When rhombohedral HfZrC₂ in R-3m is calculated with MACE-MPA-0 (machine-learned potential), the unit cell volume (hexagonal axes) is 154.8 Å³ and the number of atoms in the cell is 12.
When PdTe2O5 in P-421m is calculated with HSE06+D3, the unit cell volume is 248.2 Å³ and the number of atoms in the cell is 16.